DFT results

According to r2SCAN, BaBeTe2 [#122] has a net magnetization of 0.00 μB per atom. According to r2SCAN, MnZr2S4 [C2/m] has a net magnetization of 0.00 μB per atom. In the lab, MnB (Pnma) shows a saturation moment per atom of 0.96 μB (0 K). According to PBEsol, FeB-type MnB [#62] has a net magnetization of 0.87 μB per atom. At the r2SCAN level, Co2Ru3Ga3 [#160] shows a net magnetization of 0.00 μB per atom. At the r2SCAN level, U(BH4)3 [#226] shows a net magnetization of 0.19 μB per atom. According to r2SCAN, CoGe [#62] has a net magnetization of 0.00 μB per atom. At the r2SCAN+D4 level, IrAsS [R3m] shows a net magnetization of 0.00 μB per atom. According to r2SCAN, Cd6InO8 [#225] (remark: the magnetic order is undecided) has a net magnetization of 0.00 μB per atom. At the r2SCAN level, LuMnGa [Pnma] shows a net magnetization of 0.00 μB per atom. At the r2SCAN0 level, LiAc3MnO6 [#167] shows a net magnetization of 0.00 μB per atom. At the r2SCAN+rVV10 level, NpHCl6 [#2] shows a net magnetization of 0.00 μB per atom. According to r2SCAN+rVV10, LaAcGaN3 [#15] has a net magnetization of 0.00 μB per atom.